orthorhombic Ba2SrCaTe4 (Cmmm) | r²SCAN+D3(BJ) | hole eff. mass (directional harmonic avg.): 0.385 m₀ | ΔH_mix relative to Ba3CaTe4 (Cmmm) and Sr3CaTe4 (Cmmm): 29.14 meV/atom
rock-salt BaO (Fm-3m), +4.5% shear strain between [001] and [110] | rMGGAC (remark: doubtful) | hole eff. mass (directional harmonic avg.): 1.050 m₀
monoclinic CdSn2I3Br3 (Cm) | rVV10 | hole eff. mass (directional harmonic avg.): 0.710 m₀ | polycrystalline shear modulus in the Voigt-Reuss-Hill approximation: 7.73 GPa | Young's modulus E in the Hill approximation: 20.34 GPa | max. Γ phonon freq. (computed cell): 138.8 1/cm | ν_VRH: 0.316
tetragonal Sc6AlN7 (I4/mmm) | DFT-r2SCAN | hole eff. mass (directional harmonic avg.): 0.352 m₀
monoclinic MgTaVO6 (Cm) | DFT-HSE06 (remark: doubtful) | hole eff. mass (directional harmonic avg.): 1.968 m₀
rhombohedral CdGe3Se2Te2 (R3m) | mBEEF | hole eff. mass (directional harmonic avg.): 0.271 m₀
BiSbTe3 (Pmn21) | rVV10 | hole eff. mass (directional harmonic avg.): 0.788 m₀; vs lab value: BiSbTe3 (R-3m): hole mass = 0.14 m_e (single crystal, cyclotron mass, field normal to sample surface, p-type metallic sample, Shubnikov-de Haas oscillations)
CaZrO3 (P4/mbm) | DFT-r2SCAN (remark: doubtful) | hole eff. mass (directional harmonic avg.): 0.785 m₀
Na4CdHgSn2Se8 (P-42m) | DFT-r2SCAN | hole eff. mass (directional harmonic avg.): 0.735 m₀ | ΔH_mix relative to Na2HgSnSe4 (I-42m) and Na2CdSnSe4 (I-42m): 0.109 meV/atom
chalcopyrite AgAlS2, +3% [110]/[001] shear strain | DFT-r2SCAN (remark: doubtful) | hole eff. mass (directional harmonic avg.): 1.309 m₀
rhombohedral Pb4ZnS4Se (R3m) | r²SCAN+rVV10 | hole eff. mass (directional harmonic avg.): 0.228 m₀
triclinic C3H5N9 (P-1) | rVV10 (remark: doubtful) | hole eff. mass (directional harmonic avg.): 5.435 m₀
tetragonal SrCaTi2O6 (I-42m), fixed SrCaHf2O6 cell | DFT-PBEsol (remark: doubtful) | hole eff. mass (directional harmonic avg.): 1.777 m₀
orthorhombic NaP3O4Br2 (Amm2) | DFT-r2SCAN (remark: doubtful) | hole eff. mass (directional harmonic avg.): 0.816 m₀
orthorhombic MgSiN2, +0.8% uniaxial deformation along [001] | mBJ | hole eff. mass (directional harmonic avg.): 1.686 m₀
monoclinic CsAgS3 (C2/c) | DFT-PBEsol | hole eff. mass (directional harmonic avg.): 1.314 m₀